DFT results

r2SCAN predicts that CaCrMnC2 (space group I-4m2) has a mean field temperature of 934 K, a Curie Weiss temperature of 908 K and a magnon bandwidth of 433 meV. r2SCAN+rVV10 gives GaRhSe3 (space group Pnma) (at 300 K) a lattice thermal conductivity (a) of 4.8 W/(m K), a lattice thermal conductivity (b) of 21 W/(m K) and a lattice thermal conductivity (c) of 5.2 W/(m K). r2SCAN predicts that Na₆Ca₃U₂O₁₂(261̄) surface (space group C2) (remark: may be polar) has a surface energy of 0.77 J/m². G0W0+BSE gives AlSiO3 (space group P-31m) (+1.5% biaxial strain in the (0001) plane) a binding energy of the lowest direct exciton of 0.877 eV, an energy of the lowest bright exciton of 7.139 eV and a refractive index at 589 nm with excitons of 1.736. r2SCAN gives a dilute V solute in Ni3Rh3S8 (space group R-3m) (remark: it replaces Ni) a heat of solution at saturation of -0.07 eV, a change of volume of -0.7 Å³ per solute atom and a solute moment of 0.3 μB. HSE06 predicts that Cu vacancy in AgCuGa2Se4 (space group I-4) has a transition level above valence band (0/-1) of 0.05 eV and a transition level below conduction band (0/-1) of 1.26 eV. r2SCAN predicts that trigonal samarium(III) hydride (remark: 4f levels left out) has a gap slope with pressure of -30.1 meV/GPa, a calculated gap slope with log volume of 2.30 eV, a calculated least direct gap slope with log volume of 2.30 eV and a hydrostatic bulk modulus of 76.4 GPa. Experiment gives SmH3 (hcp) a bulk modulus of 70 GPa (pressure derivative fixed at 4, X-ray compression). PBEsol gives Na replacing Sr (Na_Sr) in SrAuIn₂Ge (space group I4mm) (substitution level 1/5) a substitution energy of 1.50 eV. r2SCAN+rVV10 predicts that glassy aluminum lanthanum titanium oxide (La/(Al+La+Ti) = 0.25, Ti/(Al+La+Ti) = 0.14) (remark: a learned potential made the glass; this method failed its lab check; its conductivities tend to be low) has a Allen-Feldman thermal conductivity at 300 K of 0.996 W/(m K) and a thermal diffusivity at 300 K of 0.431 mm²/s. r2SCAN+rVV10 gives Be₃WN₄ (space group I4̄2m) a density of 6.24 g/cm³, an energy above competing phases of 16 meV/atom and a cohesive energy of 5.91 eV/atom. r2SCAN predicts that Ag5Sn (space group C2) has an elastic constant (C11) of 115 GPa, an elastic constant (C12) of 93.3 GPa, an elastic constant (C13) of 69.9 GPa, an elastic constant (C22) of 117 GPa, an elastic constant (C23) of 69.8 GPa and an elastic constant (C33) of 146 GPa. r2SCAN+SOC predicts that ordered Sr₀.₅Ca₀.₅As (space group P6̄2m) (remark: The undoped crystal's own electrons and holes change the coefficient by 10 μV/K or more up to 10¹⁸ per cm³ at 300 K, up to 10¹⁹ at 600 K and up to 10²⁰ at 900 K, and the second set's often at heavier doping and lower temperature too. Those values, of which some even have their sign reversed, hang on the gap, and on giving electrons and holes the same relaxation time. r2SCAN usually makes a gap too narrow. HSE06 gives these bands a gap of 0.57 eV) has a undoped Seebeck coefficient (300 K) of -316 μV/K, a undoped Seebeck coefficient (600 K) of -220 μV/K and a undoped Seebeck coefficient (900 K) of -183 μV/K. r2SCAN gives CaRuBN (space group P4/nmm) a formation energy of -0.80 eV per atom. r2SCAN+rVV10 gives amorphous Al70Mg24Hf6 oxide (remark: a learned potential made the glass; this method failed its lab check; its conductivities tend to be low) a Allen-Feldman thermal conductivity (100 K) of 0.530 W/(m K), a Allen-Feldman thermal conductivity (150 K) of 0.842 W/(m K), a Allen-Feldman thermal conductivity (200 K) of 1.08 W/(m K), a Allen-Feldman thermal conductivity (250 K) of 1.25 W/(m K), a Allen-Feldman thermal conductivity (400 K) of 1.54 W/(m K) and a Allen-Feldman thermal conductivity (500 K) of 1.63 W/(m K). r2SCAN predicts that ScAuAl₄Ge₂(101̄1) surface (space group R3̄m) (terminated by Sc over Al) has a work function of 3.48 eV. r2SCAN predicts that half-Heusler HfCoBi (remark: signs depend on the cell's orientation) has a piezoelectric strain coefficient (d14) of -10.7 pC/N. r2SCAN predicts that Ag₃GeI₂F₆ (space group C2/m) has a mean Bader charge (Ag) of 0.63 e, a mean Bader charge (Ge) of 2.78 e, a mean Bader charge (I) of -0.06 e and a mean Bader charge (F) of -0.76 e. r2SCAN+rVV10 predicts that Tl2BaSn2S4 (space group C2/m) has a nearest neighbours (Sn–S) of 2.53 Å, a nearest neighbours (Tl–S) of 3.00 Å and a nearest neighbours (Ba–S) of 3.10 Å. MACE-MPA-0 (machine-learned potential) predicts that Ba₂MgSeO₆ (space group Fm3̄m) has a formation energy of -2.16 eV per atom. r2SCAN gives Y₃AuZn₈ (space group R3m) a states at the Fermi level per eV per atom of its element (Y 4d) of 0.97, a states at the Fermi level per eV per atom of its element (Au 5d) of 0.066 and a states at the Fermi level per eV per atom of its element (Zn 3d) of 0.011. r2SCAN+rVV10 predicts that Sr₂CaBi₂ (space group P3̄m1) has a quadrupole coupling size (Ca) of 1.21 MHz, a highest NQR line (Ca) of 0.259 MHz, a field gradient Vzz (Bi) of -5.05 ×10²¹ V/m², a field gradient's asymmetry (Bi) of 0.00, a quadrupole coupling size (Bi) of 51.5 MHz and a highest NQR line (Bi) of 8.59 MHz. r2SCAN+rVV10 gives C₁₆H₁₀N₄ (space group C2) a shear modulus of 6.4 GPa, a Young's modulus of 16.8 GPa, a Poisson ratio of 0.31, a density of 1.55 g/cm³, a hydrostatic bulk modulus of 14.2 GPa and a universal anisotropy index of 1.7. r2SCAN gives CuZn₂(PO₄)₂ (space group I4cm) a formation energy of -1.96 eV per atom. r2SCAN gives LaRh2Al3 (space group P6/mmm) an interband ε2 (3 eV) of 6.5 and an interband ε2 (5 eV) of 7.8.